* tetragonal Ag₂MgS₄Si in I4̄2m, at 300 K: r²SCAN a-axis phonon thermal conductivity κ_ph 1.4 W m⁻¹ K⁻¹, κ_L,b 1.4 W m⁻¹ K⁻¹, κ_L along c 0.74 W m⁻¹ K⁻¹
* monoclinic As₃CsHf₂Te₆Zr₄ in C2/m: PBEsol calculated electronic band gap 0.00 eV
* YScAgAu in P4mm: r²SCAN imaginary dielectric function ε_2 (interband only) at 0.5 eV 86, imaginary dielectric function ε_2 (interband only) at 0.75 eV 48, imaginary dielectric function ε_2 (interband only) at 1 eV 19, imaginary dielectric function ε_2 (interband only) at 1.25 eV 9.7, imaginary dielectric function ε_2 (interband only) at 1.5 eV 8.1, imaginary dielectric function ε_2 (interband only) at 2 eV 7.0
* hexagonal tungsten ditelluride (WTe₂) in P6̄2c: r²SCAN+D4 calculated min. direct gap 1.16 eV
* C6H21BN3P in Cc: r²SCAN+rVV10 shifted to the HSE06 gap static refractive index n(0) 1.60, high-frequency dielectric constant ε_∞ 2.55, optical constant n at 589 nm 1.61, birefringence Δn at long wavelengths 0.013, Δn(589 nm) 0.013, Abbe number 57
* tetragonal PdRuZr₂ in P4/mmm: r²SCAN plasma frequency ω_p 5.22 eV, root-mean-square Fermi velocity 4.87 ×10⁵ m/s, product of resistivity and mean free path 9.25 ×10⁻¹⁶ Ω m², plasma frequency along the direction where it is lowest 4.92 eV, maximum plasma energy ħω_p 5.78 eV, ρ_0λ along the best axis 7.79 ×10⁻¹⁶ Ω m²
* orthorhombic fluorine (F) in Fmmm, at 4 GPa: r²SCAN+rVV10 (remark: doubtful) hole effective mass (harmonic mean over directions) 2.713 mₑ
* hexagonal dysprosium trihydride: r²SCAN Dy 5d contribution to N(E_F) in states per eV per Dy atom 0.011, H 1s contribution to N(E_F) in states per eV per H atom 0.002
* orthorhombic Nb₅NiRu₆ in Immm: r²SCAN DOS at the Fermi level 0.68 per eV per atom
* hexagonal BIr₃Mg₃Zn₂ in P6̄2m: r²SCAN electric field gradient (EFG) V_zz at magnesium nuclei -0.57 ×10²¹ V/m², EFG asymmetry parameter η at the Mg site 0.20, size of the Mg NMR quadrupolar coupling C_Q 2.75 MHz, frequency of the uppermost Mg NQR line 0.819 MHz, electric field gradient (EFG) V_zz at zinc nuclei 12.4 ×10²¹ V/m², EFG asymmetry parameter η at the Zn site 0.00
* cubic ZnTe(110) deposited on B3 AlSb(110): HSE06 VBO (film − the substrate) -0.45 eV
* SnCd3STe3 in P3m1, -1.6% biaxial strain in the (11-20) plane: SevenNet-0 (machine-learned potential) total energy per atom referenced to zero strain 1.482 meV/atom, ⟨σ_∥⟩ (tension positive) -0.418 GPa
* rhombohedral B₉MgN in R3̄m: r²SCAN average linear thermal expansion coefficient at 300 K 4.3 10⁻⁶/K, average linear thermal expansion coefficient between 300 and 1000 K 6.9 10⁻⁶/K, α_L (full QHA, 300 K) 4.4 10⁻⁶/K, Grüneisen parameter γ at 300 K 1.11, isochoric temperature derivative of pressure at 300 K 2.7 MPa/K, relative volume increase due to zero-point motion 1.24 % of volume
* triclinic GaSe₂ in P1, free carriers (electrons): HSE06+SOC Seebeck coefficient (1e+18 cm⁻³ doping, 600 K) -573 uV/K, Seebeck coefficient (1e+19 cm⁻³ doping, 600 K) -379 uV/K, Seebeck coefficient (1e+20 cm⁻³ doping, 600 K) -206 uV/K, Seebeck coefficient (1e+21 cm⁻³ doping, 600 K) -85 uV/K
* tetragonal AlO₆TaTi in P4₂nm: r²SCAN effective mass of electrons 1.70 mₑ
* orthorhombic S₃SnSr in Cmcm: PET-MAD-S 1.6 (machine-learned potential) Hill-averaged shear modulus G_H 33.42 GPa, Young's modulus (Voigt–Reuss–Hill average) 85.24 GPa, Voigt-Reuss-Hill Poisson ratio ν_VRH 0.275, longitudinal sound speed in the polycrystalline material 4.985 km s⁻¹, v_t (polycrystal) 2.776 km s⁻¹, Debye temperature Θ_D from the average sound velocity 322.8 K